DFT (PBEsol) predicts that GaInN2 [No. 166] has a conventional cell volume (hexagonal axes) of 131.5 Å³ and a number of formula units Z of 3.

DFT (PBEsol) predicts that Cu2Co [No. 12] has a volume of the conventional unit cell of 132.1 Å³ and a number of formula units Z of 4.

AM05 predicts that cubic NbBaO3 has a cell volume (Z = 1) of 68.25 Å³.

DFT-LDA gives ZnScMg2 [No. 216] a conventional cell volume of 292.3 Å³ and a number of formula units Z of 4.

r2SCAN meta-GGA gives Sc2Ta3S6 [No. 155] a conventional cell volume (hexagonal axes, 33 atoms) of 580.2 Å³.

rev-vdW-DF2 predicts that Ti4SeTe7 [P3m1] has a conventional cell volume of 319.7 Å³ and a number of formula units Z of 1.

r2SCAN meta-GGA gives V7Cr [I4/mmm] a volume of the conventional unit cell (16 atoms) of 207.6 Å³ and a volume per atom of 12.98 Å³.

PET-MAD-S 1.6 (machine-learned potential) predicts that hexagonal ZrP [P63/mmc] has a unit-cell volume of 149.2 Å³ and a number of atoms in the cell of 8.